Y9InSi3S21 in R3
functional: r²SCAN
hole effective mass in the ab plane: 7.2 m0
c-axis hole mass mh,c: 10 m0

cesium rubidium vanadium sulfide (CsRbVS3) in #12
functional: r²SCAN+rVV10
b-axis hole mass mh,b: 1.7 m0
c-axis hole mass mh,c: 37 m0

K4SnBr6 in R-3c
functional: r²SCAN+rVV10
hole effective mass in the ab plane: 3.3 m0
c-axis hole mass mh,c: 2.0 m0

manganese titanium sulfide (MnTi2S6) in #12
functional: r²SCAN+rVV10
m*h (25° off [101]): 0.17 m0
b-axis hole mass mh,b: 0.26 m0
m*h (16° off [10−1]): 6.8 m0